Simulation summary

FeRhPtAu5 in Pmm2 by DFT-r2SCAN (remark: another spin order may be lower) -> magnetic moment 4.47 μB per formula unit
Rb2CrF5 in P4/mmm by r2SCAN+rVV10 -> net moment per formula unit 0.00 μB
Cr5Ru3 in Cmmm by DFT (LDA) -> magnetic moment 0.03 μB/formula unit
LiZrIrSn in F-43m by r2SCANh -> total magnetic moment 0.00 μB/formula unit
CrN₂ in P6₃/mmc by DFT-r2SCAN -> magnetic moment 0.00 μB/formula unit
CoNiCu in I4mm by DFT-PBEsol (remark: another spin order may be lower) -> magnetic moment per formula unit 2.24 μB
LiFePO₄ in R3̄ by LDA+U (remark: not the ground state) -> magnetic moment per formula unit 0.00 μB
FeMn₂PtNi₄ in Pmmm by r2SCAN+rVV10 (remark: not the ground state) -> total spin moment per formula unit 13.72 μB
FeGe₂F₆ in P1̄ by DFT-r2SCAN (remark: another spin order may be lower) -> total spin moment 4.00 μB/formula unit
KBaSiP2 in Fmmm by DFT-PBE -> net moment 0.00 μB/formula unit
Mn₃N₂ in I4/mmm by DFT-r2SCAN (remark: not the ground state) -> magnetic moment 8.87 μB/formula unit
AcAs in Fm3̄m by r2SCAN+rVV10 -> total magnetic moment 0.00 μB per formula unit
Li₂CaGeO₄ in I4̄2m by DFT-r2SCAN -> net magnetic moment 0.00 μB/formula unit
CoInNi₄ in Pm by DFT (LDA) (remark: another spin order may be lower) -> net magnetic moment 2.98 μB per formula unit
Ca₂AgO₂Cl₂ in I4/mmm by r2SCAN+rVV10 -> net magnetic moment 0.00 μB per formula unit
Pr₄Th₆H₆Se₁₅ in P6̄ by DFT-r2SCAN (remark: 4f moments left out) -> total spin moment 0.00 μB per formula unit